First-principles data

We ran r2SCAN+rVV10 on HgSnSe in Cmcm, #63 and found that its DOS at EF with SOC is 0.07 per eV per atom.

When WCr4Al in F-43m, #216 is calculated with r2SCAN, the DOS at EF with SOC is 0.52 per eV per atom and the atomisation energy per atom including spin-orbit effects is 4.05 eV atom⁻¹.